Within r²SCAN, Zn₄AuZr₅ (space group P4/mmm) is found to have an interband ε2 (0.5 eV) of 60, an interband ε2 (0.75 eV) of 50, an interband ε2 (1 eV) of 39, an interband ε2 (1.25 eV) of 27, an interband ε2 (1.5 eV) of 23 and an interband ε2 (2 eV) of 23.